Simulation summary

We ran r2SCAN meta-GGA on Cs2SbO2(PO4) (space group Cmcm) and found that its net spin moment is 0.00 Bohr magnetons per atom.
We ran r²SCAN+U on CoMoCl5 (space group C2/m) and found that its net spin moment is 0.00 Bohr magnetons per atom.
When YSbBr6 (space group R-3) is calculated with r²SCAN+rVV10, the net spin moment is 0.00 Bohr magnetons per atom.
When BiCdS2Cl (space group Pnma) is calculated with r2SCAN meta-GGA, the net spin moment is 0.00 Bohr magnetons per atom.
We ran r2SCAN meta-GGA on Na2Zn(CO3)2 (space group R-3) and found that its net spin moment is 0.00 Bohr magnetons per atom.
When K2PaF7 (potassium heptafluoroprotactinate(V)) (space group C2/c) is calculated with r²SCAN+rVV10, the net spin moment is 0.00 Bohr magnetons per atom.
When HoBiCd2O6 (space group R3) is calculated with r2SCAN meta-GGA (remark: 4f moments left out), the net spin moment is 0.00 Bohr magnetons per atom.
We ran r²SCAN+rVV10 on ZrSe (space group P6_3/mmc) and found that its net spin moment is 0.00 Bohr magnetons per atom.
We ran r2SCAN meta-GGA on KNaSb2S4 (space group C2) and found that its net spin moment is 0.00 Bohr magnetons per atom.
We ran r2SCAN meta-GGA on Zn2AlSbN4 (space group Pmn2_1) and found that its net spin moment is 0.00 Bohr magnetons per atom.
We ran r²SCAN+rVV10 on Sn2P2S6 (tin thiohypodiphosphate) (space group P-1) and found that its net spin moment is 0.00 Bohr magnetons per atom.
When NaCu2F6 (space group Imma) is calculated with r2SCAN meta-GGA, the net spin moment is 0.03 Bohr magnetons per atom.
We ran r²SCAN+U on K2CoBr4 (space group P2_1/m) and found that its net spin moment is 0.00 Bohr magnetons per atom.
We ran r2SCAN meta-GGA on La2Fe2Si2C (space group C2/m) and found that its net spin moment is 0.00 Bohr magnetons per atom.
When Na2Be3O4 (space group R32) is calculated with r2SCAN meta-GGA, the net spin moment is 0.00 Bohr magnetons per atom.
When KCd2SbSe4 (space group C2) is calculated with r²SCAN+rVV10, the net spin moment is 0.00 Bohr magnetons per atom.
When CaFeVO5 (space group P212121) is calculated with r2SCAN meta-GGA, the net spin moment is 0.00 Bohr magnetons per atom.
When CaPtGe (space group Pnma) is calculated with r2SCAN meta-GGA, the net spin moment is 0.00 Bohr magnetons per atom.
We ran r²SCAN+rVV10 on Bi2MgTe4 (space group R-3m) and found that its net spin moment is 0.00 Bohr magnetons per atom.
We ran r2SCAN meta-GGA on TbZnAsO (space group P4/nmm) (remark: 4f moments left out) and found that its net spin moment is 0.00 Bohr magnetons per atom.
We ran PBE+U on FeCrO4 (iron(II) chromate) (space group I4_1md) and found that its net spin moment is 0.33 Bohr magnetons per atom.
When K2CoO3 (space group Cmme) is calculated with r²SCAN+U, the net spin moment is 0.00 Bohr magnetons per atom.
We ran DFT (PBE) on Mn2NiPd7 (space group Cmmm) and found that its net spin moment is 1.03 Bohr magnetons per atom.
We ran r2SCAN meta-GGA on LiMn2FeO4 (space group I-4) and found that its net spin moment is 0.62 Bohr magnetons per atom.